First-principles data

Y-Pd compound YPd$_{3}$ (I4/mmm) by r²SCAN => mean Y Bader volume 13.3 Å3, mean Pd Bader volume 18.6 Å3
Au$_{4}$TeSe$_{5}$ (I4/m), cell parameters taken from Ag$_{4}$TeSe$_{5}$ by WC => near-Fermi-level density of states (DOS, window half-width ≈ 0.2 eV) 0.429 states/eV per atom
In0.5Gd1.5O3 (Ia-3), random alloy by r²SCAN => mean atomic volume 15.1 Å³ per atom
ScIn3S6 (R3) by r²SCAN => formation energy from the elements -1.09 eV/atom
WBe22 (Fd-3m) by r²SCAN => bare Drude plasma energy 3.80 eV, opaque-surface solar absorptance α$_{sol}$ 43 %, daylight transmittance of a 10 nm film 18 %, average interband contribution to Im(ε) in the 800–2500 nm range 32
SrGa2Ge2O8 (P21/c), Mg on Ga's site, site 4e at 0.43 0.08 0.73, in the growth that favours it most by r2SCAN with HSE06 band edges => formation energy in the 0 charge state with the Fermi level at the valence band maximum 1.99 eV, formation energy in the -1 charge state with the Fermi level at the valence band maximum 4.01 eV
K$_{2}$In$_{2}$Te$_{3}$ (potassium indium telluride) (C2/m) by the Wannier-Mott model (on r2SCAN's masses and permittivity) => E$_{b}$ (Wannier-Mott) 0.065 eV, effective Bohr radius of the Mott-Wannier exciton 18.5 Å
In2GaP3 (I-4m2) by HSE => computed band gap 1.66 eV